With r²SCAN, we obtain for PtGeO3 (space group R-3) a net spin moment of 0.00 Bohr magnetons per atom.
Calculations on Ir2Ni (space group P-3m1) (+2% uniaxial strain along [11-20], other dimensions held) with HSE yield a net spin moment of 0.33 Bohr magnetons per atom.
With r²SCAN+U, we obtain for argutite (GeO2) a net spin moment of 0.00 Bohr magnetons per atom.
With r²SCAN, we obtain for CrMn2Fe6 (space group C2/m, No. 12) a net spin moment of 2.08 Bohr magnetons per atom.
With r²SCAN, we obtain for YCuSi (space group P63/mmc) a net spin moment of 0.00 Bohr magnetons per atom.
Calculations on SrAgGe2O6 (space group C2/c, No. 15) with r²SCAN yield a net spin moment of 0.00 Bohr magnetons per atom.
With HSE, we obtain for Eu3HgSTe3 (space group R3m, No. 160) ((11-20) plane strained biaxially by +2%) a net spin moment of 2.62 Bohr magnetons per atom.
With PBEsol+SOC, we obtain for B2 NiMn (+1% biaxial strain parallel to (001), zero out-of-plane strain) a net spin moment of 2.16 Bohr magnetons per atom.
With r²SCAN, we obtain for La12Co5In (space group Immm, No. 71) a net spin moment of 0.04 Bohr magnetons per atom.
Calculations on FeF3 (space group P6/mmm) with r²SCAN+U yield a net spin moment of 0.00 Bohr magnetons per atom.
Calculations on Ta11Ir4 (space group P4_2/mnm, No. 136) with GGA-PBEsol yield a net spin moment of 0.00 Bohr magnetons per atom.
Calculations on MgSi8N10 (space group C2/m, No. 12) with r²SCAN yield a net spin moment of 0.00 Bohr magnetons per atom.
With HSE, we obtain for SrMn2Sb2 (space group P-3m1, No. 164) ((0001) plane strained biaxially by -1%) (remark: not the ground state; doubtful: it relaxed to a cell whose proportions differ from the given one's by over 8%) a net spin moment of 2.00 Bohr magnetons per atom.
With r²SCAN, we obtain for NbCu4 (space group P2/m, No. 10) a net spin moment of 0.00 Bohr magnetons per atom.
With r²SCAN, we obtain for Y2Rh2Sn (space group P4/mbm, No. 127) a net spin moment of 0.00 Bohr magnetons per atom.
Calculations on In8Ge6BPO28 (space group Cm, No. 8) with r²SCAN yield a net spin moment of 0.00 Bohr magnetons per atom.
With r²SCAN, we obtain for Sr4N2F5 (space group Immm) a net spin moment of 0.09 Bohr magnetons per atom.
Calculations on SrTaF7 (space group P2_1/m, No. 11) with r²SCAN yield a net spin moment of 0.00 Bohr magnetons per atom.
With LDA, we obtain for TiBiS2 (space group P-6m2, No. 187) (shear strain of +5.4% between the [11-20] and [0001] directions) a net spin moment of 0.00 Bohr magnetons per atom.
With r²SCAN, we obtain for Ni4IrCu (space group C2/m) a net spin moment of 0.56 Bohr magnetons per atom.
With r²SCAN, we obtain for Zn4BeS5 (space group I-4, No. 82) a net spin moment of 0.00 Bohr magnetons per atom.
With AM05, we obtain for RuNi5Cu2 (space group P-6m2, No. 187) a net spin moment of 0.36 Bohr magnetons per atom.
With HSE, we obtain for paramontroseite VO2 (shear strain of +5.4% between the [001] and [100] directions) a net spin moment of 0.33 Bohr magnetons per atom.
Calculations on Zn2MoSiN4 (space group P6_3/mmc, No. 194) with r²SCAN yield a net spin moment of 0.00 Bohr magnetons per atom.
Calculations on AcPtSnO6 (space group P-31c, No. 163) with r²SCAN yield a net spin moment of 0.11 Bohr magnetons per atom.
With HSE, we obtain for HP-Bi2O3 a net spin moment of 0.00 Bohr magnetons per atom.
Calculations on Ba2PbBi2 (space group Immm) with r²SCAN yield a net spin moment of 0.00 Bohr magnetons per atom.
With r²SCAN, we obtain for Ru2PdPt8 (space group C2/m) a net spin moment of 0.00 Bohr magnetons per atom.
Calculations on LaSmN2 (space group P4/mmm, No. 123) with GGA-PBEsol yield a net spin moment of 1.26 Bohr magnetons per atom.
Calculations on I-Cu2WS4 (space group I-42m, No. 121) with r²SCAN yield a net spin moment of 0.00 Bohr magnetons per atom.
With r²SCAN+rVV10, we obtain for VWSe2S2 (space group P-6m2, No. 187) (remark: the magnetic order is undecided) a net spin moment of 0.17 Bohr magnetons per atom.
With r²SCAN+U, we obtain for MgCoF6 (space group R-3) a net spin moment of 0.00 Bohr magnetons per atom.